Computed values

1. nickel phosphide (Ni₅P₄) in #186: PBEsol+DMFT at 600 K with a fixed double counting, paramagnetic gap in the paramagnetic DMFT spectral function 0.0 eV, ratio of the DMFT effective mass to the band mass 1.24, Sommerfeld constant per formula unit calculated within DMFT 8.6 mJ/(mol K²), maximum instantaneous local moment along a single axis (DMFT) 1.01 Bohr magnetons, largest persistent on-site moment along one axis in the paramagnetic DMFT solution 0.10 Bohr magnetons
2. intermetallic Nb₂VMn₃ in #166, double counting: fixed, bands: r2scan, kelvin: 600: r2SCAN+DMFT at 600 K with a fixed double counting, paramagnetic gap in the paramagnetic DMFT spectral function 0.0 eV, ratio of the DMFT effective mass to the band mass 1.48, Sommerfeld constant per formula unit calculated within DMFT 24.8 mJ/(mol K²), largest persistent on-site moment along one axis in the paramagnetic DMFT solution 0.57 Bohr magnetons, maximum instantaneous local moment along a single axis (DMFT) 2.07 Bohr magnetons
3. cementite-type Fe₃B, double counting: fixed, kelvin: 600: r2SCAN+DMFT at 600 K with a fixed double counting, paramagnetic gap in the paramagnetic DMFT spectral function 0.0 eV
4. intermetallic Fe₂Co₂Al in #166, j: 0.4, double counting: fixed, bands: pbesol, kelvin: 600: PBEsol+DMFT at 600 K with J = 0.4 eV and a fixed double counting, paramagnetic gap in the paramagnetic DMFT spectral function 0.0 eV, ratio of the DMFT effective mass to the band mass 2.37, Sommerfeld constant per formula unit calculated within DMFT 103.8 mJ/(mol K²), largest persistent on-site moment along one axis in the paramagnetic DMFT solution 1.27 Bohr magnetons, maximum instantaneous local moment along a single axis (DMFT) 1.97 Bohr magnetons
5. intermetallic Ti₇Mn₄Co₄Ga in #215, double counting: fixed, bands: pbesol, kelvin: 600: PBEsol+DMFT at 600 K with a fixed double counting, paramagnetic gap in the paramagnetic DMFT spectral function 0.0 eV, ratio of the DMFT effective mass to the band mass 1.23, Sommerfeld constant per formula unit calculated within DMFT 16.5 mJ/(mol K²), long-lived local magnetic moment (DMFT) 0.16 Bohr magnetons, maximum instantaneous local moment along a single axis (DMFT) 1.82 Bohr magnetons
6. La8CoNi2 in Pbcm, double counting: fixed, bands: r2scan, kelvin: 600: r2SCAN+DMFT at 600 K with a fixed double counting, paramagnetic gap in the paramagnetic DMFT spectral function 0.0 eV, ratio of the DMFT effective mass to the band mass 1.00, Sommerfeld constant per formula unit calculated within DMFT 23.7 mJ/(mol K²), largest persistent on-site moment along one axis in the paramagnetic DMFT solution 0.08 Bohr magnetons, maximum instantaneous local moment along a single axis (DMFT) 1.40 Bohr magnetons
7. Ge2VN4 in P63/mmc, j: 0.0, double counting: fixed, bands: pbesol, kelvin: 600: PBEsol+DMFT at 600 K with J = 0 eV and a fixed double counting, paramagnetic gap in the paramagnetic DMFT spectral function 0.0 eV, ratio of the DMFT effective mass to the band mass 1.42, Sommerfeld constant per formula unit calculated within DMFT 17.8 mJ/(mol K²), largest persistent on-site moment along one axis in the paramagnetic DMFT solution 0.33 Bohr magnetons, maximum instantaneous local moment along a single axis (DMFT) 1.54 Bohr magnetons
8. intermetallic Ni₄Pd₁₁In in #139, double counting: fixed, kelvin: 600: PBEsol+DMFT at 600 K with a fixed double counting, paramagnetic gap in the paramagnetic DMFT spectral function 0.0 eV, largest persistent on-site moment along one axis in the paramagnetic DMFT solution 0.80 Bohr magnetons, maximum instantaneous local moment along a single axis (DMFT) 1.06 Bohr magnetons